DFT results

r²SCAN gives YCo4Al8 (I4/mmm) a resistivity times mean free path along worst axis of 34.7 ×10⁻¹⁶ Ω m² and a spin polarisation of current of 66 %. r²SCAN gives Fe2NiB (Pnma) a resistivity times mean free path along worst axis of 19.9 ×10⁻¹⁶ Ω m² and a spin polarisation of current of 63 %. r²SCAN predicts that Zr2NbZn (P4/mmm) has a resistivity times mean free path along worst axis of 13.3 ×10⁻¹⁶ Ω m². r²SCAN predicts that Zr5AlSn2 (I4/mcm) has a resistivity times mean free path along worst axis of 33.7 ×10⁻¹⁶ Ω m² and a spin polarisation of current of 10 %. r²SCAN+rVV10 gives Ba4Pt2I (R-3m) a resistivity times mean free path along worst axis of 123 ×10⁻¹⁶ Ω m². r²SCAN predicts that SrNi4Ga8 (I4/mmm) has a resistivity times mean free path along worst axis of 23.9 ×10⁻¹⁶ Ω m². r²SCAN predicts that MoFe6Al5 (Immm) has a resistivity times mean free path along worst axis of 29.8 ×10⁻¹⁶ Ω m². r²SCAN predicts that VCuSi2 (P4/nmm) has a resistivity times mean free path along worst axis of 66.4 ×10⁻¹⁶ Ω m². r²SCAN gives TmCoSi (Pnma) a resistivity times mean free path along worst axis of 38.1 ×10⁻¹⁶ Ω m². r²SCAN predicts that Y6BiAs3S2 (C2/m) has a resistivity times mean free path along worst axis of 26.2 ×10⁻¹⁶ Ω m². r²SCAN predicts that AuZn15 (P-6m2) has a resistivity times mean free path along worst axis of 14.5 ×10⁻¹⁶ Ω m². r²SCAN gives YScNb2Ge2 (P4mm) a resistivity times mean free path along worst axis of 38.7 ×10⁻¹⁶ Ω m² and a spin polarisation of current of 22 %. r²SCAN predicts that Sr2RhPt (Amm2) has a resistivity times mean free path along worst axis of 53.2 ×10⁻¹⁶ Ω m². r²SCAN predicts that Y4PdZn2Al (R-3m) has a resistivity times mean free path along worst axis of 21.3 ×10⁻¹⁶ Ω m². r²SCAN gives Sr6CaSn3N2 (Cmmm) a resistivity times mean free path along worst axis of 633 ×10⁻¹⁶ Ω m². r²SCAN predicts that La2RhAl (Amm2) has a resistivity times mean free path along worst axis of 21.0 ×10⁻¹⁶ Ω m². r²SCAN gives Rh2GeP (P21/c) a resistivity times mean free path along worst axis of 65.9 ×10⁻¹⁶ Ω m². r²SCAN gives BaIr2Zn5 (Immm) a resistivity times mean free path along worst axis of 27.5 ×10⁻¹⁶ Ω m². r²SCAN predicts that CaLa3Zn3 (Cmmm) has a resistivity times mean free path along worst axis of 44.3 ×10⁻¹⁶ Ω m². r²SCAN gives SrRuAl11 (C2/m) a resistivity times mean free path along worst axis of 20.6 ×10⁻¹⁶ Ω m². r²SCAN gives LaYPt4In2 (P-6m2) a resistivity times mean free path along worst axis of 22.6 ×10⁻¹⁶ Ω m². r²SCAN gives YAuAl (P-62m) a resistivity times mean free path along worst axis of 28.0 ×10⁻¹⁶ Ω m². r²SCAN gives Sc3TiC2S2 (P3m1) a resistivity times mean free path along worst axis of 199 ×10⁻¹⁶ Ω m². r²SCAN predicts that Ba2Au4Ga3Ge (P-4m2) has a resistivity times mean free path along worst axis of 48.5 ×10⁻¹⁶ Ω m².